Compound  Symmetry  Method  Volumetric mass density [g/cm3]  E_hull (compound itself excluded from the hull) [meV atom⁻¹]  Cohesive energy [eV per atom]
PtBaF₄  I4/mcm, no. 140  DFT-PBE  6.21  117  4.48
LiLaEuTe3  Cmcm  DFT-PBE  5.76  47  3.96